* F7 La1 Ti1 (space group P21, no. 4): HSE computed band gap 6.68 eV
* Pt3 Si4 (space group C2/m, no. 12): GGA-PBEsol computed band gap 0.00 eV
* C4H2N10O7 (space group Pc, no. 7), under an applied pressure of 6 GPa: HSE06+D3(BJ) computed band gap 3.35 eV
* C12H10Cu3N36O2 (space group P-1, no. 2): HSE computed band gap 3.15 eV
* O5 V2 (space group P-1, no. 2): HSE computed band gap 3.44 eV [expt.: O5 V2 (Pmmn): band gap 2.34 eV]
* As2 Ba1 Fe1 O8 (space group C2, no. 5): HSE computed band gap 2.24 eV
* Cd5GeBr12 (space group C2/m): HSE computed band gap 3.38 eV
* F6 Ra1 W1 (space group C2/m, no. 12): HSE computed band gap 2.21 eV